Simulation summary

SrCa5Se6 in C2/m, no. 12 | r²SCAN+rVV10 | hole mass (along b) 0.76 m_e | hole mass (across that direction) 0.77 m_e
crystalline Nb3MoN4 on amorphous ZrO2 | DFT (r2SCAN) (remark: a learned potential made the glass; this method failed its lab check) | effective work function 3.671 eV